Simulation summary

Task: estimate the r²SCAN+rVV10 result for Ti<sub>3</sub>CBi in Cmcm.
Answer: V/N 16.0 Å3/atom

Task: estimate the HSE06 result for the (101) facet of Hf<sub>4</sub>CuGa in P4/mcc (8.1 Å slab).
Answer: electronic density of states near the Fermi level (within about 0.2 eV) 0.647 states/eV per atom